Computed values

Compound	Symmetry	Case	Method	Result
In2Ga3	R-3m	-	G0W0 from r2SCAN	lifetime of electrons at 2 eV by G0W0 13.2 fs; inelastic mean free path of electrons at 2 eV by G0W0 13.6 nm; inelastic mean free path of electrons at 5 eV by G0W0 2.77 nm; lifetime of holes at 2 eV by G0W0 10.0 fs; inelastic mean free path of holes at 2 eV by G0W0 10.6 nm
CaMg₂Au₄	No. 139	-	G0W0 from r2SCAN	lifetime of electrons at 2 eV by G0W0 7.9 fs; inelastic mean free path of electrons at 2 eV by G0W0 6.1 nm; inelastic mean free path of electrons at 5 eV by G0W0 1.1 nm; lifetime of holes at 2 eV by G0W0 9.4 fs; inelastic mean free path of holes at 2 eV by G0W0 7.6 nm
HfN	P63/mmc	start: r²SCAN	G0W0 from r2SCAN	lifetime of electrons at 2 eV by G0W0 9.8 fs; inelastic mean free path of electrons at 2 eV by G0W0 5.8 nm; lifetime of holes at 2 eV by G0W0 4.9 fs; inelastic mean free path of holes at 2 eV by G0W0 3.6 nm; inelastic mean free path of electrons at 5 eV by G0W0 1.0 nm
Cu₃Ga	No. 139	start: r²SCAN	G0W0 from r2SCAN	lifetime of electrons at 2 eV by G0W0 17.8 fs; inelastic mean free path of electrons at 2 eV by G0W0 19.4 nm; lifetime of holes at 2 eV by G0W0 23.8 fs; inelastic mean free path of holes at 2 eV by G0W0 5.6 nm; inelastic mean free path of electrons at 5 eV by G0W0 4.6 nm